[PET-OMat-S (machine-learned potential)] tetragonal ordered SnTe0.5S0.5 (P4/mmm): conventional cell volume (4 atoms) = 117.2 Å³, volume per atom = 29.29 Å³
[r2SCAN+D3(BJ)] Hg5S2Te3 (R3m): conventional cell volume (hexagonal axes) = 931.2 Å³, number of formula units Z = 3, volume per atom = 31.04 Å³
[WC] tetragonal ordered Sn0.5Ge0.5Te (P4/mmm): conventional cell volume (4 atoms) = 116.7 Å³, volume per atom = 29.19 Å³
[DFT (r2SCAN)] tetragonal MgPt5Si (P4/mmm): conventional cell volume (Z = 1) = 107.6 Å³
[r2SCAN+rVV10] CuSe3Br (Pmna): conventional cell volume = 498.4 Å³, number of atoms in the cell = 20, volume per atom = 24.92 Å³
[DFT (r2SCAN)] rhombohedral zinc hexafluorostannate (R-3): conventional cell volume (hexagonal axes, Z = 3) = 318.7 Å³
[hybrid DFT (HSE06)] Ruddlesden-Popper Sr3Fe2O6: conventional cell volume = 302.9 Å³, number of atoms in the cell = 22, volume per atom = 13.77 Å³
[r2SCAN+rVV10] γ-molybdenum monocarbide: conventional cell volume (2 atoms) = 20.64 Å³
[DFT (r2SCAN)] Hf3Cu2Ga3 (Cmcm): conventional cell volume (32 atoms) = 529.3 Å³
[hybrid DFT (HSE06)] tetragonal Pb2TiGeO6 (P4mm): conventional cell volume = 132.9 Å³, number of atoms in the cell = 10
[DFT (PBEsol)] tetragonal Tl2MnSiTe4 (I-42m): conventional cell volume = 468.5 Å³, number of formula units Z = 2, volume per atom = 29.28 Å³
[DFT (r2SCAN)] Y2Ni2Cu (Immm): conventional cell volume = 177.5 Å³, number of formula units Z = 2, volume per atom = 17.75 Å³
[GFN1-xTB (tight binding)] monoclinic Ge11C (Cm): conventional cell volume (Z = 2) = 536.4 Å³
[DFT (LDA)] B2 CoGa (Pm-3m): conventional cell volume (Z = 1) = 22.23 Å³
[PET-OMat-S (machine-learned potential)] Pd3Bi (I4/mmm): conventional cell volume = 142.5 Å³, number of formula units Z = 2
[DFT (r2SCAN)] rhombohedral MgV2O4 (R3m) (remark: not the ground state): conventional cell volume (hexagonal axes) = 442.4 Å³, number of atoms in the cell = 42
[DFT (r2SCAN)] Na2GeMoN4 (I-4): conventional cell volume (16 atoms) = 226.2 Å³, volume per atom = 14.14 Å³
[r2SCAN+U] rhombohedral FeRh3O6 (R3): conventional cell volume (hexagonal axes, 30 atoms) = 315.3 Å³, volume per atom = 10.51 Å³
[DFT (PBE)] YSi2NbO8 (I-4m2): conventional cell volume = 271.5 Å³, number of formula units Z = 2, volume per atom = 11.31 Å³
[DFT (r2SCAN)] monoclinic GeSi2O6 (C2): conventional cell volume = 232.9 Å³, number of formula units Z = 2
[DFT (r2SCAN)] Ca3NdNi4 (R-3m): conventional cell volume (hexagonal axes, 24 atoms) = 593.3 Å³
[hybrid DFT (HSE06)] monoclinic Ca4PBr5 (C2/m): conventional cell volume = 625.4 Å³, number of atoms in the cell = 20
[r2SCAN+D3(BJ)] orthorhombic GaAlSe3 (Cmc2_1): conventional cell volume (Z = 4) = 455.8 Å³
[DFT (r2SCAN)] hexagonal Lu3Ni2CuAl3 (P-62m): conventional cell volume (Z = 1) = 155.2 Å³, volume per atom = 17.25 Å³
[DFT (r2SCAN)] cubic TiTa3 (Fm-3m): conventional cell volume (Z = 4) = 285.8 Å³
[SevenNet-0+D3(BJ) (machine-learned potential)] monoclinic cadmium diphosphide (P2_1/c): conventional cell volume = 546.2 Å³, number of atoms in the cell = 24
[GAM] Ba2LaRuO6 (R-3) (remark: not the ground state): conventional cell volume (hexagonal axes) = 489.5 Å³, number of atoms in the cell = 30, volume per atom = 16.32 Å³
[DFT (r2SCAN)] tetragonal Ni3Co4Ga (P4/mmm): conventional cell volume (Z = 1) = 88.56 Å³
[DFT (r2SCAN)] monoclinic Ag4MgCd8In3Se15I (Pm): conventional cell volume = 922.2 Å³, number of formula units Z = 1
[rVV10] monoclinic ordered GeS0.5Se0.5 (Pm): conventional cell volume = 378.8 Å³, number of atoms in the cell = 16
[DFT (PBEsol)] monoclinic HfTa2Ge4Si2 (P2): conventional cell volume = 141.9 Å³, number of formula units Z = 1
[hybrid DFT (HSE06)] monoclinic Y2Au2Hg3 (C2/m): conventional cell volume = 319.1 Å³, number of formula units Z = 2, volume per atom = 22.79 Å³